Simulation summary

At the WC level, orthorhombic In3AlSbP3 in Pmm2 shows a unit cell volume of 209.1 Å³ and a number of atoms in the cell of 8.

According to DFT (r2SCAN), tetragonal Mg8TiHg7 in P4mm has a volume of the conventional unit cell of 327.4 Å³ and a number of atoms in the cell of 16.

At the DFT-PBEsol level, CaGeCO in P3m1 shows a cell volume of 67.08 Å³ and a number of formula units Z of 1.

According to DFT (r2SCAN), tetragonal Ti4ON in I4_1md has a unit cell volume of 293.5 Å³ and a number of formula units Z of 4.

According to r²SCAN+rVV10, Sc5Se7 in P-1 has a conventional cell volume (12 atoms) of 276.5 Å³.

At the r²SCAN+rVV10 level, orthorhombic PbCdSnF6 in Cmcm shows a unit cell volume of 578.2 Å³ and a number of atoms in the cell of 36.

According to DFT-PBE, orthorhombic SnSiO4 in Cmmm has a volume of the conventional unit cell of 123.9 Å³ and a number of atoms in the cell of 12.

At the DFT-PBEsol level, trigonal Si2CGe in P3m1 shows a unit cell volume (8 atoms) of 120.5 Å³.